Simulation summary

## FeCoRh2 (P4/mmm)
DFT (r2SCAN) results
N(EF): 0.57 per eV per atom

## Sc6CoP2 (P-62m)
DFT (r2SCAN) results
N(EF): 0.51 per eV per atom

## BaCaPd2Al4 (Amm2)
DFT (r2SCAN) results
N(EF): 0.36 per eV per atom

## MgIr2O6 (P4_2/mnm)
DFT (r2SCAN) results
N(EF): 0.22 per eV per atom

## PrAlSi2 (P-3m1)
DFT (r2SCAN) results
N(EF): 0.26 per eV per atom

## Sc2NiAg (Fm-3m)
DFT (r2SCAN) results
N(EF): 0.74 per eV per atom

## ZrWMo (Imma)
DFT (r2SCAN) results
N(EF): 0.46 per eV per atom

## MgCu3Si2 (Immm)
DFT (r2SCAN) results
N(EF): 0.27 per eV per atom

## YAu2Sn (P6_3/mmc)
DFT (r2SCAN) results
N(EF): 0.40 per eV per atom

## Ni6Si2B (P-62m)
DFT (r2SCAN) results
N(EF): 0.41 per eV per atom

## La3Pd2Ag9 (Immm)
DFT (r2SCAN) results
N(EF): 0.41 per eV per atom

## Ba3Nb2O5S2 (I4/mmm)
DFT (r2SCAN) results
N(EF): 0.21 per eV per atom

## CaY2Pd (P4/mmm)
DFT (r2SCAN) results
N(EF): 0.89 per eV per atom

## CaYPtSi3 (Imm2)
DFT (r2SCAN) results
N(EF): 0.50 per eV per atom

## VRhPd (Cmcm)
DFT (r2SCAN) results
N(EF): 0.68 per eV per atom

## Mg14ZrBi (P-6m2)
DFT (r2SCAN) results
N(EF): 0.46 per eV per atom